Calculated properties

According to r2SCAN+rVV10, Na3LaSc2Te6 in C2/m has a unit cell volume (24 atoms) of 729.1 Å³. At the PBE+U level, Li2Co3BiO8 in R-3m shows a unit cell volume (hexagonal axes, Z = 3) of 441.4 Å³ and a volume per atom of 10.51 Å³. According to MACE-MPA-0 (machine-learned potential), rock-salt HfN in Fm-3m has a unit cell volume of 93.18 Å³ and a number of formula units Z of 4. According to r2SCAN, orthorhombic Zr16Au17In15 in Fmm2, #42 has a unit cell volume of 4356 Å³ and a number of formula units Z of 4. At the r2SCAN level, tetragonal mercury(II) tungstate (HgWO4) in I41/a, #88 shows a unit cell volume of 316.2 Å³ and a number of atoms in the cell of 24. According to MACE-MPA-0 (machine-learned potential), hexagonal zirconium monoxide has a unit cell volume (6 atoms) of 78.85 Å³. At the MACE-MPA-0 (machine-learned potential) level, YSc4Pt5 in P4/mmm shows a unit cell volume of 185.7 Å³ and a number of formula units Z of 1. According to r2SCAN, tetragonal BeMgZn2Te4 in P-42m, #111 has a unit cell volume (8 atoms) of 226.0 Å³. At the rigid-ion Morse (force field) level, cubic Ca2TiSnO6 in Fm-3m, #225 shows a unit cell volume (40 atoms) of 485.4 Å³. At the MACE-MPA-0 (machine-learned potential) level, tetragonal Sr3Ti2SnO9 in P4/mmm, #123 shows a unit cell volume of 191.8 Å³, a number of atoms in the cell of 15 and a volume per atom of 12.78 Å³. According to PBE, Pt8PI in P-4 has a unit cell volume (10 atoms) of 168.8 Å³. At the r2SCAN+rVV10 level, trigonal Pt2NiCu9 in P-3m1, #164 shows a unit cell volume (Z = 1) of 143.3 Å³.